Computed values

Ga2PN (P4/mmm) by DFT (r2SCAN) -> cell volume V 53.29 Å³, number of formula units Z 1
dithallium tritelluride (Tl2Te3) (C2/c, monoclinic) by hybrid DFT (HSE06) -> unit cell volume 692.4 Å³, number of formula units Z 4, volume per atom 34.62 Å³
YReB4 (Pbam) by DFT (r2SCAN) -> unit cell volume 248.4 Å³, number of atoms in the cell 24
Fe2Pt (C2/m, monoclinic) by DFT (LDA) -> unit cell volume (12 atoms) 147.7 Å³
Hf3TiO8 (Pmm2, orthorhombic) by DFT (LDA) -> cell volume V (12 atoms) 123.3 Å³
CoCuAl5 (Cm) by DFT (r2SCAN) -> cell volume (Z = 2) 197.7 Å³
CoIrNi2Si4 (P2_1/m, monoclinic) by DFT-PBE -> cell volume (Z = 2) 204.6 Å³, volume per atom 12.78 Å³
WSe3 (P4/nmm) by DFT-PBE -> unit cell volume (Z = 2) 278.3 Å³
TaAlF6 (Fm-3m, cubic) by r²SCANh -> unit-cell volume (Z = 4) 765.6 Å³
Sr2YAgS4 (P2/m, monoclinic) by DFT-PBEsol -> cell volume 186.9 Å³, number of atoms in the cell 8
TiAu4 (Pnma, orthorhombic) by hybrid DFT (HSE06) -> cell volume 338.4 Å³, number of formula units Z 4
In3Ga3As4Sb2 (P3m1, trigonal) by PET-MAD-S 1.6 (machine-learned potential) -> unit-cell volume (12 atoms) 331.9 Å³, volume per atom 27.66 Å³
Au4AgIn2Sn (Pmm2, orthorhombic) by DFT (r2SCAN) -> unit cell volume 165.8 Å³, number of atoms in the cell 8, volume per atom 20.73 Å³
MgZrS2 (P63/mmc) by DFT (r2SCAN) -> conventional cell volume 141.6 Å³, number of atoms in the cell 8
Sr2HfZrO6 (P4/mcc, tetragonal) by PBEsol+U -> volume of the conventional unit cell 272.6 Å³, number of atoms in the cell 20
SnSi2C3 (P3m1, trigonal) by revTPSS -> volume of the unit cell 75.30 Å³, number of atoms in the cell 6, volume per atom 12.55 Å³